DFT results

* Tl3Ca2CeS6 (#12): r2SCAN+rVV10 cell volume V (24 atoms) 615.6 Å³